{"formula": "CaAg2Zn9", "sg": "I41/amd", "xc": "r²SCAN", "bulk modulus [GPa]": 85}
{"formula": "amorphous Sc0.7Ga0.3O1.5 on GaN", "xc": "r²SCAN with hybrid band edges", "remark": "a learned potential made the glass", "hole barrier [eV]": 1.081}
{"formula": "PbSnO3", "sg": "R-3", "xc": "HSE06+D3", "energy of formation [eV per atom]": -0.9}
{"formula": "CaScMg7Sn", "sg": "P4/mmm", "xc": "r²SCAN", "volume [Å³ per atom]": 24}